Formula & Space group & Method & Remark & Total spin moment per formula unit [μB] \\
\hline
β-potassium borohydride & - & DFT-r2SCAN & - & 0.00 \\
Ti$_{4}$FeIr$_{2}$Cu & #166 & RPBE & another spin order may be lower & 0.64 \\
GeSi$_{2}$ & #36 & DFT-HSE06 & - & 0.00 \\
NpCoB$_{4}$ & #55 & DFT-r2SCAN & the magnetic order is undecided & 4.34 \\
Ba3Ru2OsO9 & R-3m & DFT-r2SCAN & - & 0.00 \\
Li3As & P63/mmc & DFT-r2SCAN & - & 0.00 \\
PdCo$_{3}$ & #65 & DFT (LDA) & another spin order may be lower & 5.51 \\
Fe13Ir3 & Pm-3m & DFT-r2SCAN & - & 38.9 \\
cesium hexafluorouranate(V) & #148 & SOGGA & - & 1.00 \\
TlCuO & I-4m2 & r²SCAN+rVV10 & - & 0.00 \\
MgBeSi$_{2}$Sb$_{4}$ & #82 & DFT-HSE06 & - & 0.00 \\
InTi8Sn7F48 & P4/mmm & DFT-r2SCAN & - & 0.00 \\
Tl$_{7}$Sb$_{6}$S$_{13}$ & #148 & r²SCAN+rVV10 & - & 0.00 \\
CsTiSSe & #25 & DFT-PBEsol & another spin order may be lower & 1.00 \\
HfMn & #221 & DFT-r2SCAN & - & 2.4 \\
vanadium(III) oxyfluoride & #31 & r²SCAN+U+rVV10 & - & 2.00 \\
CaMgTe2 & R-3m & DFT-r2SCAN & - & 0.00 \\
LiCu3SiTe4 & P2221 & HSEsol & - & 0.00 \\
CoCuAuNi$_{2}$ & #99 & HISS & another spin order may be lower & 3.77 \\
Rb$_{2}$MnSe$_{2}$ & #72 & rVV10 & other calculations of this phase find no net moment & 5.0 \\
tantalum dihydride & #186 & DFT-PBEsol & - & 0.00 \\
Mn$_{2}$FeNi$_{9}$ & #164 & MS-B86bl & - & 16.17 \\
Fe$_{3}$Ni$_{2}$ & #123 & DFT (LDA) & - & 4.89 \\
YNi$_{2}$Pt$_{3}$ & #65 & vdW-DF-cx & - & 0.00 \\
Cs$_{2}$OsONI$_{5}$ & #107 & r²SCAN+rVV10 & - & 0.00 \\
RuHg$_{3}$Sn & #166 & r²SCAN+rVV10 & - & 0.00 \\
Y$_{2}$AlVO$_{6}$ & #14 & r²SCAN+U & - & 0.00 \\
Ni2PtFe & P4/mmm & DFT-PBEsol & - & 4.74 \\
BaSr2Fe2N4 & Pnnm & DFT-r2SCAN & - & 0.00 \\
Co$_{3}$CuBeSi$_{3}$ & #146 & DFT-r2SCAN & - & 0.00 \\
Ga6O3N4 & Imm2 & DFT-r2SCAN & - & 0.00 \\
MnWN$_{2}$ & #57 & DFT-r2SCAN & - & 0.00 \\